crystal; symmetry; case; functional; remark; result
IrPt2O6; C2/m; -; r2SCAN+rVV10 shifted to the HSE06 gap; -; "static refractive index n(0) 2.88; electronic dielectric constant 8.32; refractive index at a wavelength of 589 nm 3.46; long-wavelength birefringence 0.981; optical anisotropy Δn (589 nm) 1.247; optical absorption edge at 1 μm⁻¹ (direct transitions only) 1.83 eV"
MoVSe4; Pmma; neutral Se vacancy (next to 1 Mo and 2 V), 24-atom cell, from the pure elements; LDA; doubtful: it includes the strain energy of another functional's geometry; defect formation enthalpy ΔHf 2.66 eV
BaPdAuBi2; P21/m; -; r2SCAN+rVV10; -; ρλ product along the least favorable axis 41.3 ×10⁻¹⁶ Ω m²
PtPdMnSc; Pmmm; -; r2SCAN; -; average volume per atom 16.1 Å³/atom